Calculated properties

With DFT (PBEsol), we obtain for Zr2Ga (space group P63/mmc) a cell volume V (Z = 2) of 116.0 Å³. With r²SCAN+rVV10, we obtain for PbBrCl3 (space group P21/m) a cell volume V (10 atoms) of 283.1 Å³. With optB88-vdW, we obtain for CsNbF6 (space group R-3) a cell volume V (hexagonal axes) of 421.6 Å³ and a number of atoms in the cell of 24. Calculations on SiSbH (space group Cmc21) with r²SCAN+rVV10 yield a cell volume V (Z = 4) of 251.5 Å³. Calculations on GaAl2LuO6 (space group R3) with r2SCAN meta-GGA yield a cell volume V (hexagonal axes) of 298.3 Å³ and a number of atoms in the cell of 30. With PET-OMat-S (machine-learned potential), we obtain for CrCuBaYO5 (space group P4mm) a cell volume V of 119.6 Å³ and a number of atoms in the cell of 9. Calculations on hexagonal lanthana (space group P-3m1) with DFT (PBEsol) yield a cell volume V (Z = 1) of 79.81 Å³. Calculations on rock-salt hafnium nitride with PET-MAD (a learned potential that was trained on r²SCAN), at its own relaxed structure and not DFT's yield a cell volume V of 92.96 Å³ and a number of atoms in the cell of 8. With r²SCAN+D3(BJ), we obtain for ZrHfI3BrCl2 (space group P1) a cell volume V of 273.8 Å³ and a number of formula units Z of 1. Calculations on BiGeTaO6 (space group Cc) with r²SCAN+rVV10 yield a cell volume V of 478.1 Å³ and a number of formula units Z of 4. With r²SCAN+rVV10, we obtain for Sr8H8I5Br3 (space group P4mm) a cell volume V of 581.5 Å³ and a number of formula units Z of 1. With PET-OMat-S (machine-learned potential), we obtain for RhHf3 (space group Fm-3m) a cell volume V of 308.4 Å³ and a number of formula units Z of 4. With r2SCAN meta-GGA, we obtain for ditantalum nitride (space group P-31m) a cell volume V (Z = 3) of 119.5 Å³. Calculations on Ga2SeS (space group P3m1) with PBE+D3(BJ) yield a cell volume V (8 atoms) of 184.6 Å³ and a volume per atom of 23.07 Å³. With DFT (PBEsol), we obtain for SnCdZn2Ca2Ba (space group R3m) a cell volume V (hexagonal axes) of 588.2 Å³ and a number of formula units Z of 3. With MACE-MPA-0 (machine-learned potential), we obtain for tin disulfide (space group Pnnm) a cell volume V of 160.8 Å³, a number of atoms in the cell of 6 and a volume per atom of 26.80 Å³. Calculations on Ti3ZnO (space group Cmcm) with r2SCAN meta-GGA yield a cell volume V of 267.8 Å³ and a number of atoms in the cell of 20. Calculations on Pb3AsSe2 (space group P-3m1) with r2SCAN meta-GGA yield a cell volume V of 170.0 Å³ and a number of formula units Z of 1. Calculations on SnMg3Ag2Zr2 (space group Fmmm) with HSE06 hybrid DFT yield a cell volume V (32 atoms) of 655.8 Å³. Calculations on ZnMg3SeS2Te (space group C2) with HSE06 hybrid DFT yield a cell volume V of 804.0 Å³ and a number of formula units Z of 4. With DFT (PBEsol), we obtain for RhCoAs2S2 (space group P21) a cell volume V (12 atoms) of 178.9 Å³. With Stillinger-Weber (force field), we obtain for HgZn7Se6Te2 (space group Amm2) a cell volume V of 796.4 Å³, a number of atoms in the cell of 32 and a volume per atom of 24.89 Å³. With r2SCAN meta-GGA, we obtain for Sn3AlTi5 (space group P63/mcm) a cell volume V of 326.9 Å³, a number of atoms in the cell of 18 and a volume per atom of 18.16 Å³. With r2SCAN meta-GGA, we obtain for NbScSr2O6 (space group P4/mcc) a cell volume V of 263.9 Å³ and a number of atoms in the cell of 20.